Computed values

formula	symmetry	system	method	remark	result
Sr$_2$CaIrO$_6$	P2$_1$/c	-	r2SCAN meta-GGA	-	formation energy from the elements -2.37 eV atom⁻¹
NiSnSb	P2$_1$/c	-	r2SCAN meta-GGA	-	formation energy from the elements -0.14 eV atom⁻¹
CaMg2WN4	Pmn21	-	r²SCAN + spin-orbit coupling	-	spin-splitting energy ΔE (VB) 0.00 meV; conduction-band spin splitting Δ$_c$ 1 meV
Tb$_2$Rh$_3$Ga$_5$	Ibam	-	r2SCAN meta-GGA	4f levels left out	calculated band gap 0.00 eV
Ga$_2$AlP$_3$	I-4m2	biaxially strained by -0.75% in the (001) plane	GFN1-xTB (tight binding)	-	strain energy per atom 0.826 meV per atom; average in-plane stress (tensile positive) -0.808 GPa
TlIn$_3$S$_5$	C2/m	-	r2SCAN meta-GGA	-	electron mass parallel to the b-axis 0.36 m_e; m$_e$* along [10−1] 0.92 m_e; effective mass of electrons at an angle of 21° to the normal of the ab plane 5.8 m_e
Al$_{26}$Zr$_6$Ti$_{3.8}$Hf$_{1.9}$O$_{62.3}$ glass	-	-	r²SCAN+rVV10	a learned potential made the glass	Cahill-Pohl minimum thermal conductivity at 300 K 1.3 W m-1 K-1; Cahill-Pohl minimum thermal conductivity at high temperature 1.7 W m-1 K-1; compressional wave velocity 7.11 km s⁻¹; shear wave speed 3.84 km s⁻¹
BaCa$_3$Pd	I4mm	-	r²SCAN+rVV10	-	shortest Ca–Pd bond length 2.79 Å; shortest Ba–Pd bond length 3.08 Å
Pm-3m RuAl(100) on F-43m GaN(110), fit 2	-	-	r²SCAN+rVV10 with HSE06 band edges	this method failed a lab check: a barrier's change between two metals on one substrate	n-type Schottky barrier height 0.944 eV; p-type Schottky barrier height 2.06 eV
Na$_5$AgO$_4$	C2/m	-	r2SCAN meta-GGA	-	convex hull distance ΔE$_{hull}$ 0.0 meV per atom; energy of cohesion 3.15 eV atom⁻¹; calculated density 3.26 g/cc
Pb$_3$Zr$_2$TiO$_{12}$	P2/c	-	GLLB-SC	-	calculated E$_g$,dir − E$_g$ (GLLB-SC) 0.00 eV
BaCaMgSbP	Cmc2$_1$	Li on the Mg site (Li$_\text{Mg}$)	DD-RSH-CAM	-	transition level ε(−/0) measured from the VBM 0.04 eV; transition level ε(−/0) measured down from the CBM 1.39 eV
TlBiTe2	R-3m	-	r²SCAN+rVV10	-	electric field gradient V$_{zz}$ at Tl -3.87 ×10²¹ V/m²; electric field gradient asymmetry η at the thallium nucleus 0.00; electric field gradient V$_{zz}$ at Bi -0.99 ×10²¹ V/m²; electric field gradient asymmetry η at the bismuth nucleus 0.00; modulus of the bismuth nuclear quadrupole coupling e²Qq/h 10.1 MHz; highest nuclear quadrupole resonance frequency of bismuth 1.69 MHz
Cs$_2$In$_2$(Te$_4$O$_{10}$)(TeO$_3$)$_2$	P-1	-	r2SCAN meta-GGA	-	electric field gradient V$_{zz}$ at Cs 5.52 ×10²¹ V/m²; electric field gradient asymmetry η at the cesium nucleus 1; modulus of the cesium nuclear quadrupole coupling e²Qq/h 0.458 MHz; highest nuclear quadrupole resonance frequency of cesium 0.088 MHz
CdGaSbSe	R3m	-	r²SCAN+rVV10 shifted to the HSE06 gap	-	calculated optical absorption onset relative to E$_g$ 0.11 eV; E$_{onset}$ (direct absorption, α = 10/μm) 2.25 eV; direct absorption coefficient at 589 nm 9.6 per μm; limiting efficiency of a 0.5-micrometre-thick solar cell based on the direct absorption spectrum 26.6 %
Ca$_4$FeGa$_3$O$_{10}$	P2$_1$/c	-	r²SCAN+U	-	shortest Ga–O bond length 1.82 Å; shortest Fe–O bond length 1.97 Å; shortest Ca–O bond length 2.30 Å